Simulation summary

r2SCAN+rVV10 predicts that La6FeBi2 [Fm-3m] has an energy above the hull (EAH) of 94 meV atom⁻¹, a cohesive energy per atom of 4.46 eV per atom, a DOS at the Fermi level of 0.59 per eV per atom, an unrenormalised electronic heat capacity coefficient of 12.51 mJ/(mol K²), a ρ_calc of 7.88 g/cm^3 and an E_form (SOC) of -0.506 eV per atom. PBEsol+DMFT gives RuPt3 [P4/nmm] a Sommerfeld coefficient γ of 15.056 mJ/(mol K²). r2SCAN predicts that PbOsO4 [Cmcm] has an energy above the hull (EAH) of 0.0 meV atom⁻¹, a cohesive energy per atom of 4.91 eV per atom, a DOS at the Fermi level of 0.42 per eV per atom, an unrenormalised electronic heat capacity coefficient of 6.00 mJ/(mol K²), a ρ_calc of 9.47 g/cm^3 and an E_form (SOC) of -1.154 eV per atom. r2SCAN predicts that EuTiN2 [Pmmn] has an energy above the hull (EAH) of 0.0 meV atom⁻¹, a cohesive energy per atom of 5.77 eV per atom, a DOS at the Fermi level of 0.26 per eV per atom, an unrenormalised electronic heat capacity coefficient of 2.40 mJ/(mol K²) and a ρ_calc of 6.85 g/cm^3. r2SCAN+rVV10 gives ordered InAs0.25P0.75 [Amm2] a molar heat capacity at constant volume at 50 K of 15.6 J/(mol K), a molar heat capacity at constant volume at 100 K of 28.4 J/(mol K), a molar heat capacity at constant volume at 200 K of 41.4 J/(mol K), a molar heat capacity at constant volume at 298 K of 45.6 J/(mol K), a molar heat capacity at constant volume at 600 K of 48.8 J/(mol K) and a molar heat capacity at constant volume at 1000 K of 49.4 J/(mol K). r2SCAN predicts that Mg4PdAg [P4/mmm] has an energy above the hull (EAH) of 22 meV atom⁻¹, a cohesive energy per atom of 2.63 eV per atom, a DOS at the Fermi level of 0.28 per eV per atom, an unrenormalised electronic heat capacity coefficient of 3.96 mJ/(mol K²) and a ρ_calc of 4.68 g/cm^3. r2SCAN, quasi-harmonic to first order, at constant pressure, with the electrons' part, if any predicts that MgHgSi2As4 [I-4] has a C_P (r²SCAN, T = 300 K) of 180.8 J/(mol K). r2SCAN+U predicts that AgCu2SnF8 [C2/m] has an energy above the hull (EAH) of 106 meV atom⁻¹, a DOS at the Fermi level of 0.51 per eV per atom, an unrenormalised electronic heat capacity coefficient of 14.5 mJ/(mol K²), a ρ_calc of 4.97 g/cm^3 and an E_form (SOC) of -1.968 eV per atom. r2SCAN+rVV10 gives InI [Cmcm] a vibrational entropy at 50 K of 35.2 J/(mol K), a vibrational entropy at 100 K of 65.8 J/(mol K), a vibrational entropy at 200 K of 99.2 J/(mol K), a vibrational entropy at 298 K of 118.8 J/(mol K), a vibrational entropy at 600 K of 153.6 J/(mol K) and a vibrational entropy at 1000 K of 179.2 J/(mol K). In the lab, InI (Cmcm) shows a standard entropy of 124 J/(mol K). PET-OMAD-S (machine-learned potential) gives ordered CdSe0.5Te0.5 [P3m1] an absolute entropy at 298.15 K of 91.58 J/(mol K). r2SCAN predicts that Zr5Zn [Cmmm] has an energy above the hull (EAH) of 63 meV atom⁻¹, a cohesive energy per atom of 5.03 eV per atom, a DOS at the Fermi level of 0.88 per eV per atom, an unrenormalised electronic heat capacity coefficient of 12.36 mJ/(mol K²) and a ρ_calc of 6.71 g/cm^3. PBEsol+DMFT gives VPt7 [Fm-3m] a Sommerfeld coefficient γ of 48.448 mJ/(mol K²).